Calculated properties

With DFT (r2SCAN), we obtain for the (001) surface plane of AsNpS (No. 11) (S termination above Np) a surface energy of 0.6 J/m². With DFT (r2SCAN), we obtain for AlHf5Pb2 (No. 140) a reflectance (450 nm) of 47 %, a reflectance (550 nm) of 43 %, a reflectance (633 nm) of 48 % and a reflectance (650 nm) of 49 %. With r2SCAN+U, we obtain for Sr12Ti8O27 (P-1) an electron density of states mass of 3.3 m_e, an effective density of conduction states at 300 K of 1.5e+20 per cm³, a distance to the next conduction band of its spin of 0.07 eV, a hole mass of 1.1 m_e, a hole density of states mass of 3.4 m_e and an effective density of valence states at 300 K of 1.6e+20 per cm³. With DFT (r2SCAN), we obtain for FeGa10La2 (No. 139) a nearest neighbours (Ga–Ga) of 2.44 Å, a nearest neighbours (Fe–Ga) of 2.54 Å and a nearest neighbours (La–Ga) of 3.26 Å. With a dielectric-dependent hybrid + SOC, we obtain for β-AlGaO3/β-(Al0.125Ga0.875)2O3 (substrate: β-Ga2O3(010)) (remark: this method failed a lab check: barrier for holes) a hole barrier from the first layer into the second of -0.052 eV. Calculations on Mg2NbAg3 (P4/mmm) with DFT (r2SCAN) (remark: doubtful) yield an electron-phonon coupling constant λ of 0.412. Calculations on Mn2Te8V3 (No. 12) with r2SCAN+rVV10 yield a field gradient Vzz (Mn) of -0.54 ×10²¹ V/m², a field gradient's asymmetry (Mn) of 0.02, a quadrupole coupling size (Mn) of 4.33 MHz and a highest NQR line (Mn) of 1.30 MHz. With DFT (r2SCAN), we obtain for C2LaW (No. 62) a field gradient Vzz (La) of 10.6 ×10²¹ V/m², a field gradient's asymmetry (La) of 0.61, a quadrupole coupling size (La) of 52.9 MHz, a highest NQR line (La) of 10.9 MHz, a field gradient Vzz (W) of -17.3 ×10²¹ V/m² and a field gradient's asymmetry (W) of 0.46. Calculations on HfPtZr (No. 69) with DFT (r2SCAN) yield an interband ε2 (0.5 eV) of 91, an interband ε2 (0.75 eV) of 61, an interband ε2 (1 eV) of 47, an interband ε2 (1.25 eV) of 35, an interband ε2 (1.5 eV) of 30 and an interband ε2 (2 eV) of 22. Calculations on Ga5MnRh6 (No. 65) with r2SCAN + SOC yield a spin magnetisation of 0.34 T. Calculations on MnO6RhTe (No. 163) with r2SCAN+U yield a net moment of 0.4 μB per atom. With r2SCAN+rVV10, we obtain for CsCu3Se4Ti (No. 11) a bulk modulus of 29 GPa. Calculations on C10H12Cl2O4 (P21/c) with r2SCAN+rVV10 shifted to the HSE06 gap yield a refractive index at long wavelengths of 1.75, an electronic permittivity of 3.05, a refractive index at 589 nm of 1.81, a birefringence at long wavelengths of 0.419, a birefringence at 589 nm of 0.551 and an onset of direct absorption at 1 per μm of 3.52 eV. With DFT (r2SCAN), we obtain for Ba2LaO6Ta (No. 12) an elastic constant (C11) of 216 GPa, an elastic constant (C12) of 72.8 GPa, an elastic constant (C13) of 101 GPa, an elastic constant (C22) of 204 GPa, an elastic constant (C23) of 108 GPa and an elastic constant (C33) of 207 GPa. With DFT (r2SCAN), we obtain for Ca2GaPt4Zn3 (No. 115) a states at Fermi level with spin-orbit coupling of 0.33 per eV per atom. With DFT (r2SCAN), we obtain for Hf2PS (No. 160) a width of hyperbolic range of 0.00 eV and a mean interband ε2 from 800 to 2500 nm of 32.